First-principles data

Calculations on MnNi2Pt (space group P4/mmm, no. 123) with r²SCAN yield a calculated band gap of 0.00 eV. Calculations on the junction between GaP1−xSbx (x = 0.625) and InP, coherently strained to (001)-oriented InP with HSE06 with spin–orbit coupling yield a conduction band offset ΔE_c (positive if lower in the first layer) of -0.406 eV, a valence band offset ΔE_v (positive if lower in the second layer) of 0.811 eV, a calculated energy gap of the first layer of 0.979 eV and a calculated energy gap of the second layer of 1.384 eV. With GGA-PBEsol, we obtain for HgGeSb2 (space group R-3m) an elastic tensor component C13 of 57.01 GPa, an elastic tensor component C33 of 80.35 GPa, an elastic tensor component C44 of 41.81 GPa, a ν_H of 0.339, an aggregate compressional wave velocity V_P of 3.340 km/s and a transverse elastic wave velocity in the polycrystal of 1.647 km/s. With r2SCAN+U, we obtain for Y4U2O11 (space group C2) a magnetic moment on the uranium atom of 0.90 μB. Calculations on LaCrC (space group P4/nmm) with r2SCAN+rVV10 yield an average interband dielectric loss factor ε″ over the 800–2500 nm band of 22. With r²SCAN, we obtain for TmCo3B2 (space group P6/mmm) an unsigned quadrupole coupling constant (QCC) of B of 0.252 MHz and a highest ν_NQR(B) of 0.126 MHz. Calculations on AuSnBi2 (space group Pmmn, no. 59) with GGA-PBEsol yield a D(E) averaged from about 0.2 eV below to about 0.2 eV above E_F of 0.470 states/eV per atom. Calculations on PdAg2 (space group P-3m1) with r²SCAN yield an E_form of -0.06 eV per atom. With r2SCAN+rVV10, we obtain for FrHgCmSe3 (space group Cmcm) a minimum Hg–Se interatomic distance of 2.60 angstrom, a closest curium–selenium separation of 2.95 angstrom and a minimum Fr–Se interatomic distance of 3.67 angstrom. With r²SCAN, we obtain for V2Fe (space group P-3m1, no. 164) (pressure: 2.5 GPa) a V/N of 11.8 Å³/atom. Calculations on Y2BiGaS6 (space group P21/m) with r2SCAN+rVV10 yield an elastic stiffness constant C46 of -1.7 GPa. Calculations on LiSrBrCl2 (space group P21/m) with HSE yield a calculated band gap of 6.38 eV. With PET-MAD-S 1.6 (machine-learned potential), we obtain for TaVMoRu (space group P4mm, no. 99) a minimum optical phonon frequency ω_min at the Γ point (imaginary modes negative) of 124.6 cm⁻¹. Calculations on NiAs-type AlAs (space group P63/mmc) (-1% uniaxial strain along [0001]) with BEEF-vdW yield a minimum optical phonon frequency ω_min at the Γ point (imaginary modes negative) of 154.5 cm⁻¹. With r2SCAN with spin–orbit coupling, we obtain for hole-type charge carriers in K3(B12H12)Br (space group R-3m, no. 166) a S (600 K, doping 1e+18 cm⁻³) of 772 μV/K, a S (600 K, doping 1e+19 cm⁻³) of 574 μV/K, a S (600 K, doping 1e+20 cm⁻³) of 375 μV/K and a S (600 K, doping 1e+21 cm⁻³) of 176 μV/K. Calculations on YCo3Cu2 (space group P6/mmm, no. 191) with r²SCAN yield an unscreened intraband plasma energy of 3.33 eV, a lowest plasmon energy ħω_pl of 10.37 eV, a plasmonic FOM (−Re ε/Im ε) at 633 nm of 0.08, a solar absorptance of an opaque sample of 40 %, a daylight transmittance of a 10 nm film of 21 % and an energy width ΔE of the hyperbolic window of 0.00 eV. Calculations on trigonal ZrTe2(0001) on a tetragonal ZnSiAs2(110) substrate with r2SCAN+rVV10 with HSE06 band edges (remark: this method failed a lab check: a barrier's change between two metals on one substrate) yield a φ_Bn of 1.20 eV and a φ_Bp of 0.49 eV. Calculations on quadruple perovskite LaCu3Cr4O12 with r2SCANh yield an E_form of -2.02 eV per atom. With r²SCAN, we obtain for ordered Ba0.5Sr0.5FeS3 (space group Fm-3m, no. 225) (remark: doubtful) a minimum optical phonon frequency ω_min at the Γ point (imaginary modes negative) of -110.3 cm⁻¹. With rVV10, we obtain for H3BOF4 (space group P-1, no. 2) (pressure: 6 GPa) a minimum optical phonon frequency ω_min at the Γ point (imaginary modes negative) of 105.9 cm⁻¹. With r2SCAN+rVV10, we obtain for the orthorhombic Cr3C2(001)/rhombohedral LaCuO3(01-12) interface a separation work of 6.14 J/m2, a shortest interfacial contact distance of 1.78 angstrom and a Φ(film) − Φ(substrate) of -1.57 eV. Calculations on calcium selenogallate (space group I422, no. 97) with r2SCAN+rVV10 yield an E_form of -1.14 eV per atom. With r²SCAN, we obtain for a V_{Se}× center in Al4As2Se3 (space group Imm2, no. 44) a change in net magnetic moment per vacancy of 0.00 μB. With MS0, we obtain for LiRhSe2 (space group R-3m) a V/N of 18.3 Å³/atom. Calculations on strontium carbonate (space group C2/m, no. 12) with HSE yield a mean distance between the Sr site and its first-shell neighbors of 2.781 angstrom. Calculations on CrHfC2 (space group I4_1/amd, no. 141) with GGA-PBEsol yield a V/N of 10.4 Å³/atom. Calculations on free carriers (electrons) in ZnBeSe2 (space group Pmn2_1, no. 31) with r2SCAN with spin–orbit coupling yield a S (600 K, doping 1e+18 cm⁻³) of -540 μV/K, a S (600 K, doping 1e+19 cm⁻³) of -359 μV/K, a S (600 K, doping 1e+20 cm⁻³) of -235 μV/K and a S (600 K, doping 1e+21 cm⁻³) of -111 μV/K. Calculations on TaMn2 (space group Fd-3m, no. 227) with r²SCAN yield an imaginary part of the interband dielectric function at 0.5 eV of 85, an imaginary part of the interband dielectric function at 0.75 eV of 59, an imaginary part of the interband dielectric function at 1 eV of 45, an imaginary part of the interband dielectric function at 1.25 eV of 38, an imaginary part of the interband dielectric function at 1.5 eV of 37 and an imaginary part of the interband dielectric function at 2 eV of 29. Calculations on TiTa5Nb4 (space group C2/m) with r²SCAN yield a number of 3d electrons per titanium atom in filled states of 2.8, an E_F-referenced center of mass of the occupied Ti 3d partial DOS of -1.27 eV, a number of 5d electrons per tantalum atom in filled states of 4.0, an E_F-referenced center of mass of the occupied Ta 5d partial DOS of -1.67 eV, a number of 4d electrons per niobium atom in filled states of 4.3 and an E_F-referenced center of mass of the occupied Nb 4d partial DOS of -1.66 eV. With r2SCAN with HSE06 band edges, we obtain for F on O's site in KMgP3O9 (space group P-6c2) (site 12l at 0.07 0.41 0.12, in the growth that favours it most) an E_f(q = +1, E_F = E_VBM) of -2.21 eV, an E_f(q = 0, E_F = E_VBM) of 2.28 eV and an E_f(q = -1, E_F = E_VBM) of 6.32 eV. Calculations on Y3Co4Al12 (space group P63/mmc) with r²SCAN yield an elastic stiffness constant C11 of 260 GPa, an elastic stiffness constant C12 of 63.0 GPa, an elastic stiffness constant C13 of 48.5 GPa, an elastic stiffness constant C33 of 254 GPa and an elastic stiffness constant C44 of 92.8 GPa. With r2SCAN with HSE06 band edges, we obtain for a F_{O} center in ZnMo2O7 (space group P2_1, no. 4) (2a position with (x, y, z) = (0.25, 0.79, 0.41)) an unpaired-spin count for q = +1 of 0.00 and an unpaired-spin count for q = 0 of 1.